First-principles data

Formula  Space group  Method  Result
Nd4Cu2O7  C2/m  r2SCAN  average on-site IFC (Nd) 214 N/m; average on-site IFC (Cu) 167 N/m; average on-site IFC (O) 157 N/m
Sr3EuCl8  I4/mmm  r2SCAN+rVV10  average on-site IFC (Sr) 70 N/m; average on-site IFC (Eu) 67 N/m; average on-site IFC (Cl) 55 N/m
tetragonal AgGaGeS₄  I-4  r2SCAN  average on-site IFC (Ag) 48 N/m; average on-site IFC (Ga) 178 N/m; average on-site IFC (Ge) 254 N/m; average on-site IFC (S) 149 N/m
Mo2N  P63/mmc  r2SCAN  average on-site IFC (Mo) 266 N/m; average on-site IFC (N) 210 N/m
Y3FeO6  Cmc21  r2SCAN+U  average on-site IFC (Y) 233 N/m; average on-site IFC (Fe) 344 N/m; average on-site IFC (O) 180 N/m
orthorhombic MnTi₂SbO₈  Cmmm  r2SCAN+U  average on-site IFC (Mn) 324 N/m; average on-site IFC (Ti) 315 N/m; average on-site IFC (Sb) 535 N/m; average on-site IFC (O) 225 N/m
GaVO4  C2/m  r2SCAN  average on-site IFC (Ga) 284 N/m; average on-site IFC (V) 600 N/m; average on-site IFC (O) 257 N/m
Sr2ZnScO5  Cmc21  r2SCAN  average on-site IFC (Sr) 121 N/m; average on-site IFC (Zn) 169 N/m; average on-site IFC (Sc) 140 N/m; average on-site IFC (O) 125 N/m
triclinic PdTi₂S₆  P-1  r2SCAN+rVV10  average on-site IFC (Pd) 196 N/m; average on-site IFC (Ti) 208 N/m; average on-site IFC (S) 150 N/m
CaSeO4·2H2O  C2/c  r2SCAN+rVV10  average on-site IFC (Ca) 130 N/m; average on-site IFC (H) 268 N/m; average on-site IFC (Se) 975 N/m; average on-site IFC (O) 366 N/m
triclinic CrO(SeO₄)  P-1  r2SCAN  average on-site IFC (Cr) 375 N/m; average on-site IFC (Se) 866 N/m; average on-site IFC (O) 254 N/m
D024 ZrPd3  P63/mmc  r2SCAN  average on-site IFC (Zr) 131 N/m; average on-site IFC (Pd) 138 N/m
triclinic MgS₂O₇  P-1  r2SCAN  average on-site IFC (Mg) 159 N/m; average on-site IFC (S) 1298 N/m; average on-site IFC (O) 410 N/m
monoclinic Pr₂Ta₂O₇Cl₂  C2/m  r2SCAN  average on-site IFC (Pr) 202 N/m; average on-site IFC (Ta) 506 N/m; average on-site IFC (O) 213 N/m; average on-site IFC (Cl) 83 N/m
monoclinic Y₂O₃  -  r2SCAN  average on-site IFC (Y) 246 N/m; average on-site IFC (O) 163 N/m
pyrite-type MgTe₂  -  r2SCAN+rVV10  average on-site IFC (Mg) 60 N/m; average on-site IFC (Te) 96 N/m
tetragonal Al₂SnTe  I-42d  r2SCAN+rVV10  average on-site IFC (Al) 116 N/m; average on-site IFC (Sn) 148 N/m; average on-site IFC (Te) 104 N/m
monoclinic YWN₃  C2/c  r2SCAN  average on-site IFC (Y) 181 N/m; average on-site IFC (W) 814 N/m; average on-site IFC (N) 293 N/m
tetragonal AgCuHgSiS₄  I-4  r2SCAN  average on-site IFC (Ag) 51 N/m; average on-site IFC (Cu) 60 N/m; average on-site IFC (Hg) 59 N/m; average on-site IFC (Si) 269 N/m; average on-site IFC (S) 152 N/m
rhombohedral K₄CdBr₆  R-3c  r2SCAN+rVV10  average on-site IFC (K) 27 N/m; average on-site IFC (Cd) 75 N/m; average on-site IFC (Br) 42 N/m
orthorhombic Mn₂SiSe₄  Pnma  r2SCAN  average on-site IFC (Mn) 62 N/m; average on-site IFC (Si) 234 N/m; average on-site IFC (Se) 120 N/m
MnScO3  P21/c  r2SCAN+U  average on-site IFC (Mn) 330 N/m; average on-site IFC (Sc) 222 N/m; average on-site IFC (O) 194 N/m
orthorhombic Ca₂BN₂Cl  Pnma  r2SCAN  average on-site IFC (Ca) 117 N/m; average on-site IFC (B) 583 N/m; average on-site IFC (N) 362 N/m; average on-site IFC (Cl) 55 N/m
CoMn2SiO4  Cm  r2SCAN+U  average on-site IFC (Co) 96 N/m; average on-site IFC (Mn) 122 N/m; average on-site IFC (Si) 663 N/m; average on-site IFC (O) 250 N/m
Dy3CoGaSe7  P63  r2SCAN  average on-site IFC (Dy) 99 N/m; average on-site IFC (Co) 64 N/m; average on-site IFC (Ga) 172 N/m; average on-site IFC (Se) 109 N/m
orthorhombic TaOF₃  Cmcm  r2SCAN+rVV10  average on-site IFC (Ta) 678 N/m; average on-site IFC (O) 291 N/m; average on-site IFC (F) 160 N/m
triclinic MgCrV(PO₄)₂F₂  P-1  r2SCAN+U  average on-site IFC (Mg) 185 N/m; average on-site IFC (Cr) 415 N/m; average on-site IFC (V) 330 N/m; average on-site IFC (P) 1004 N/m; average on-site IFC (O) 363 N/m; average on-site IFC (F) 145 N/m
CsCr5Se8  C2/m  r2SCAN  average on-site IFC (Cs) 31 N/m; average on-site IFC (Cr) 155 N/m; average on-site IFC (Se) 120 N/m
ZnInON  Pmc21  r2SCAN  average on-site IFC (Zn) 146 N/m; average on-site IFC (In) 259 N/m; average on-site IFC (O) 152 N/m; average on-site IFC (N) 258 N/m
monoclinic RbAuI₃  C2/m  r2SCAN+rVV10  average on-site IFC (Rb) 15 N/m; average on-site IFC (Au) 125 N/m; average on-site IFC (I) 58 N/m
hexagonal Zr₅Pb₃Se  P6₃/mcm  r2SCAN  average on-site IFC (Zr) 130 N/m; average on-site IFC (Pb) 139 N/m; average on-site IFC (Se) 144 N/m
Fe5Ga  Cmmm  r2SCAN  average on-site IFC (Fe) 162 N/m; average on-site IFC (Ga) 151 N/m